First-principles data

Q: What does derived from DFT (r2SCAN) give for Na4MgIn2TiS8 (C2/m, monoclinic)?
A: The r²SCAN bandgap before the G₀W₀ correction is 1.33 eV.